Simulation summary

| compound | symmetry | system | theory | result |
|---|---|---|---|---|
| Sr2Pd4InGe3 | P-4m2 | - | DFT (r2SCAN) | resistivity times mean free path along worst axis 28.6 ×10⁻¹⁶ Ω m² |
| ZrMnZn3Hg | R3m | - | hybrid DFT (HSE06) | density of states within about 0.4 eV of the Fermi level 0.476 states/eV per atom; spin polarisation near the Fermi level -29.30 %; largest spin moment on one atom 4.047 μB |
| Ba3Sr5 | Cmmm | - | DFT (r2SCAN) | cohesive energy 1.88 eV/atom; density 2.97 g/cm³ |
| V8Ge2C3N3 | P-3m1 | - | DFT (r2SCAN) | states at the Fermi level 0.51 per eV per atom |
| Al2Te2IBr | Cm | - | r2SCAN+rVV10 | energy above hull 19 meV/atom; cohesive energy 3.31 eV/atom; density 4.01 g/cm³; formation energy with spin-orbit coupling -0.729 eV/atom |
| Hf2TaSe4Te2 | C2/m | 2D slab, 2-layer slab | DFT (LDA) | density of states within about 0.2 eV of the Fermi level 0.406 states/eV per atom |
| film of In (101) on zinc blende-type BP (110) | - | - | r2SCAN+rVV10 | spacing 2.44 Å |
| InPuSn2Cl8 | P-1 | - | r2SCAN+rVV10 | mean electron mass 16.00 electron masses |
| Cs2NaCuCl6 | Fm-3m | - | r2SCAN+rVV10 | theoretical least direct gap 0.66 eV |
| KYCu2O4 | P4/mmm | - | DFT (r2SCAN) | energy of formation -1.89 eV per atom |
| Mg6MnCrO8 | P4/mmm | - | r2SCAN+U | permittivity at 633 nm (ε1) 2.5; permittivity at 633 nm (ε2) 0.23 |
| TiIr2Al8 | Immm | - | DFT-PBEsol | density of states within about 0.4 eV of the Fermi level 0.348 states/eV per atom |
| Zr2Fe | Pnma | - | DFT (r2SCAN) | states at the Fermi level per eV per atom of its element (Zr 4d) 0.69; states at the Fermi level per eV per atom of its element (Fe 3d) 0.72 |
| KSi2N3 | Cmc2_1 | - | DFT (r2SCAN) | vibrational free energy (50 K) 97 meV/atom; vibrational free energy (100 K) 97 meV/atom; vibrational free energy (200 K) 92 meV/atom; vibrational free energy (298 K) 83 meV/atom; vibrational free energy (600 K) 23 meV/atom; vibrational free energy (1000 K) -106 meV/atom |
| La4Mg3Co2 | P2/m | - | DFT (r2SCAN) | elastic constant (C11) 48.9 GPa; elastic constant (C12) 32.8 GPa; elastic constant (C13) 27.8 GPa; elastic constant (C22) 52.3 GPa; elastic constant (C23) 27.8 GPa; elastic constant (C33) 45.2 GPa |
| LaFI2 | R3m | - | rev-vdW-DF2 | energy of formation -2.74 eV per atom |